Calculated properties

orthorhombic Ba₂SnS₄ [Ama2] by r2SCAN+rVV10 => normalized first moment of the occupied S 3p projected density of states about the VBM -1.30 eV
tetragonal Cs₃SbCl₇ [P4/mbm] by r2SCAN+rVV10 => normalized first moment of the occupied Cl 3p projected density of states about the VBM -2.61 eV